| Formula | Space group | System | Theory | Result |
|---|---|---|---|---|
| YBiFe2O6 | R3, No. 146 | absolute temperature 300 K | r²SCAN+U | lattice thermal conductivity along the a axis 3.9 W/(m K); κ_L along b 3.9 W/(m K); phonon thermal conductivity parallel to c 3.5 W/(m K) |
| LaCoO3 | C2/c | - | r²SCAN+U shifted to the HSE06 gap | refractive index at 589 nm in a direction 9° from the a axis 2.31; index of refraction for b-polarized light (589 nm) 2.32; refractive index (589 nm, nearly ⊥ ab plane) 2.45 |